Computed values

Task: estimate the r2SCAN result for the (1 1 0) face of ordered Mg0.5Zn0.5S (Pmc2_1) (terminated by MgZnS2 over MgZnS2).
Answer: γ_surf 0.6 J/m2

Q: What does PBEsol give for the (0 0 1) face of yttrium titanium fluoride (YTiF6) (Fm-3m) (12.4 Å thick film)?
A: The γ_surf is 0.5 J/m2.

Q: What does HSE06 give for the (100) surface of La2Ni2Zn (Immm) (4.3 Å film) (remark: doubtful: it includes the strain energy of another functional's geometry)?
A: The γ_surf is 0.9 J/m2.

Q: What does r2SCAN give for the (1 1 0) face of zinc gallium tin phosphide (ZnGa2SnP4) (I-4) (remark: may be polar)?
A: The γ_surf is 0.9 J/m2.

Task: estimate the r2SCAN result for the (3 1 0) face of tin oxide (Sn13O24) (P4_2/m).
Answer: γ_surf 1.4 J/m2

Task: estimate the r2SCAN result for the (100) surface of Mn2FeGe (F-43m).
Answer: γ_surf 1.6 J/m2

Task: estimate the LDA result for the (1 0 1) face of zirconium titanium oxide (Zr2TiO6) (P4_2/mnm) (8.5 Å thick film) (remark: doubtful: it includes the strain energy of another functional's geometry).
Answer: γ_surf 1.2 J/m2

Task: estimate the r2SCAN+rVV10 result for the (2 1 2) face of Er-Cu-Al compound Er2CuAl (P4/mmm).
Answer: γ_surf 1.5 J/m2